Task: estimate the r2SCAN result for TiB (Pnma).
Answer: majority-minus-minority spin polarisation of the current 0.00 %, minimum plasma energy ħω_p over all directions 3.32 eV, maximum plasma frequency over all directions 5.95 eV, resistivity × mean free path (ρλ) 10.6 10⁻¹⁶ Ω m², ρλ figure of merit along the optimum axis 5.9 10⁻¹⁶ Ω m² and ρ_0λ along the worst transport axis 18.3 10⁻¹⁶ Ω m²

Task: estimate the r2SCAN+rVV10 result for C18H11N3O2 (P1).
Answer: hole mass m_h at 9 degrees from [1−10] 1.7 m0, hole mass m_h at 10 degrees from [110] 8.9 m0 and m_h* (⊥ ab plane) 42 m0

Q: What does r2SCAN+rVV10 give for GaAl4Sb5 (Imm2) (calculated at 300 K)?
A: The 50% quantile of the κ_L-weighted phonon frequency distribution is 39 cm^-1 and the 90% quantile of the κ_L-weighted phonon frequency distribution is 90 cm^-1.

Task: estimate the r2SCAN result for Pd7O8 (Pm-3).
Answer: magnetization M 0.22 Bohr magnetons per atom

Q: What does r2SCAN give for SrEu(OH)2I2 (Cm)?
A: The site-resolved magnetic moment (Eu) is 6.74 μ_B.

Q: What does r2SCAN+rVV10 give for C7H4EuO5P (Pna21)?
A: The ⟨V_Bader⟩(Eu) is 15.3 Å^3, the ⟨V_Bader⟩(H) is 5.5 Å^3, the ⟨V_Bader⟩(C) is 10.3 Å^3, the ⟨V_Bader⟩(P) is 3.4 Å^3 and the ⟨V_Bader⟩(O) is 17.2 Å^3.

Task: estimate the r2SCAN+U result for NaCuZr2F11 (P-1).
Answer: formation energy -3.50 eV atom⁻¹

Q: What does r2SCAN+U give for NaLaCoWO6 (P21)?
A: The V_zz at the W nucleus is 10.3 ×10²¹ V/m² and the EFG asymmetry parameter η at the W site is 0.16.

Q: What does r2SCAN give for AgPt2S3 (P-3m1)?
A: The silver 4d occupation number per atom is 9.9, the Ag 4d-band center vs. VBM (occupied states) is -3.29 eV, the platinum 5d occupation number per atom is 8.5, the Pt 5d-band center vs. VBM (occupied states) is -3.15 eV, the sulfur 3p occupation number per atom is 4.5 and the S 3p-band center vs. VBM (occupied states) is -3.62 eV.

Q: What does r2SCAN give for Ta7Mo5 (Cmmm)?
A: The reflectivity at 450 nm is 55 %, the reflectivity at 550 nm is 55 %, the reflectivity at 633 nm is 56 % and the reflectivity at 650 nm is 57 %.

Task: estimate the r2SCAN result for Li6B4O9 (P21/c).
Answer: E_above_hull 8 meV atom⁻¹, cohesive energy 5.65 eV atom⁻¹ and ρ_calc 2.16 g/cm3

Task: estimate the r2SCAN result for BaPt(AsO4)2 (C2/m).
Answer: m*_DOS,e 5.78 m0, hole density-of-states effective mass 4.27 m0, minimum energy separation to the next conduction band for states near the CBM 0.56 eV, minimum directional electron effective mass 0.71 m0, splitting between the spin-up and spin-down conduction band minima 0.00 eV and energy of the next band above the CBM at the same k-point, relative to the CBM 0.82 eV

Task: estimate the r2SCAN result for Er2RhB6 (Pbam).
Answer: incompressibility 205 GPa

Task: estimate the r2SCAN result for Al25.8Si9.6La8.3O28.1N28.1 glass (remark: a learned potential made the glass).
Answer: dielectric constant κ (static) 12.0

Q: What does r2SCAN+rVV10 give for BaSn3As3 (R-3)?
A: The plasma energy is 1.81 eV, the Fermi velocity v_F (rms) is 5.37 ×10⁵ m/s, the figure of merit ρ_0λ is 84.5 ×10⁻¹⁶ Ω m², the minimum plasma frequency is 0.67 eV, the max. plasma freq. is 2.17 eV and the product of resistivity and electron mean free path along the most favourable axis is 59.8 ×10⁻¹⁶ Ω m².

Task: estimate the r2SCAN result for SrPdCuP2 (I-4m2).
Answer: interband ε_2 at 3 eV 12 and interband ε_2 at 5 eV 8.1